Computed values

At the r²SCAN level, HfFeGe2 (space group Pbam) shows a formation energy relative to the convex hull of 17 meV/atom, a cohesion energy of 5.10 eV atom⁻¹, a DOS at the Fermi level of 0.42 per eV per atom, a bare electronic specific heat coefficient γ of 4.00 mJ/(mol K²), a density of 10.15 g cm⁻³ and a formation energy with SOC of -0.400 eV atom⁻¹.